Computed values

Crystal & Symmetry & System & Method & Intrinsic resistivity at 300 K [uOhm cm] \\
\hline
niobium indium aluminum carbide (Nb4InAlC2) & P-6m2, #187 & - & r2SCAN & 23.9 \\
Ca-Mg-Pd compound Ca2Mg3Pd & R-3m, #166 & - & PBEsol & 14.4 \\
Zr-Ag-Al compound ZrAgAl2 & P4/mmm, #123 & using the ZrCuAl2 cell parameters & r2SCAN & 10.9 \\
Ir-Rh compound IrRh & I41/amd, #141 & - & PBEsol & 5.9 \\